DFT results

| compound | space group | theory | volumetric mass density [g cm⁻³] | mean NN distance [Å] | a-axis length [Å] | c [Å] | shortest interatomic distance involving Sc [Å] |
|---|---|---|---|---|---|---|---|
| Sc2TeSe | R-3m | DFT (r2SCAN) | 5.386 | 2.769 | 4.000 | 19.79 | 2.692 |